Calculated properties

UAgKS3 (No. 11) | r2SCAN+rVV10 | saturation magnetization: 0.15 T
SnSc3 (No. 194) | r2SCAN | saturation magnetization: 0.30 T | DOS spin polarization at EF: -21 %
Cd2PdNpO6 (C2/m) | r2SCAN | saturation magnetization: 0.084 T
In2CeCsBr6 (No. 146) | r2SCAN+U | saturation magnetization: 0.027 T
C24H32FeN2O10 (No. 2) | r2SCAN+rVV10 | saturation magnetization: 0.077 T
PuUNa2N4 (No. 10) | r2SCAN | saturation magnetization: 0.39 T
Eu3BiHf4O14 (R-3m) | r2SCAN | saturation magnetization: 0.71 T
CrFe2Cl8 (No. 8) | r2SCAN+U+rVV10 | saturation magnetization: 0.25 T
PdBa8N2 (No. 12) | r2SCAN+rVV10 | saturation magnetization: 0.009 T | DOS spin polarization at EF: -6 %
Bi3Sr10Sb3 (No. 189) | r2SCAN+rVV10 | saturation magnetization: 0.038 T | DOS spin polarization at EF: 21 %
PaNa4O5 (No. 87) | r2SCAN | saturation magnetization: 0.088 T | DOS spin polarization at EF: -100 %
Co2Fe (No. 12) | r2SCAN | saturation magnetization: 2.29 T | DOS spin polarization at EF: -61 %
Fe3Si (Immm) | r2SCAN | saturation magnetization: 1.85 T | DOS spin polarization at EF: -30 % [measured: Fe3Si (Fm-3m): saturation magnetisation 1.24 T]
Y4NCl6 (No. 55) | r2SCAN+rVV10 | saturation magnetization: 0.019 T | DOS spin polarization at EF: 8 %
PuPdCuO6 (No. 2) | r2SCAN+U | saturation magnetization: 0.22 T
Mg23Ce6Sb (No. 225) | r2SCAN | saturation magnetization: 0.039 T | DOS spin polarization at EF: 3 %
EuClF (europium(II) chloride fluoride) (No. 129) | r2SCAN | saturation magnetization: 1.26 T
Al3Co4Mn (No. 47) | r2SCAN | saturation magnetization: 0.59 T | DOS spin polarization at EF: 41 %
MoCu2CaBa2O8 (No. 123) | r2SCAN+U | saturation magnetization: 0.002 T | DOS spin polarization at EF: 1 %
ZnPtRhNi (No. 119) | r2SCAN | saturation magnetization: 0.38 T | DOS spin polarization at EF: -30 %
Zr5AlSn2 (I4/mcm) | r2SCAN | saturation magnetization: 0.030 T | DOS spin polarization at EF: -26 %
Ba3Fe2GaO9 (P-3m1) | r2SCAN+U | saturation magnetization: 0.44 T | DOS spin polarization at EF: 40 %
PaY6O12 (No. 148) | r2SCAN | saturation magnetization: 0.043 T | DOS spin polarization at EF: -95 %
AlCaBa2 (No. 44) | r2SCAN | saturation magnetization: 0.002 T | DOS spin polarization at EF: 6 %
Cu3SrRb2F12 (No. 12) | r2SCAN | saturation magnetization: 0.059 T | DOS spin polarization at EF: 35 %
MnNiCuTe3 (No. 11) | r2SCAN+rVV10 | saturation magnetization: 0.23 T | DOS spin polarization at EF: 37 %
Zr9LaO20 (No. 1) | r2SCAN | saturation magnetization: 0.033 T
NiHgKCl6 (No. 5) | r2SCAN+U+rVV10 | saturation magnetization: 0.048 T
LaRhPO (P4/nmm) | r2SCAN | saturation magnetization: 0.060 T | DOS spin polarization at EF: 32 %
Ni14CuSn (Amm2) | r2SCAN | saturation magnetization: 0.57 T | DOS spin polarization at EF: -72 %
YNi3Si2 (C2/m) | r2SCAN | saturation magnetization: 0.044 T | DOS spin polarization at EF: 0.0 %
Ni21V2B6 (No. 225) | r2SCAN | saturation magnetization: 0.00 T | DOS spin polarization at EF: 4 %